Q: What does vdW-DF3-opt1 give for AgAuS₂ (#12)?
A: The volume of the conventional unit cell (Z = 2) is 158.8 Å³ and the volume per atom is 19.85 Å³.